compound  symmetry  functional  result
C14H32Cl8Fe2N4O6  P-1, triclinic  r2SCAN+rVV10  cell volume V (66 atoms) 673.9 Å³; volume per atom 10.21 Å³
FeBiO4  Cmmm  DFT (r2SCAN)  unit cell volume (Z = 2) 145.2 Å³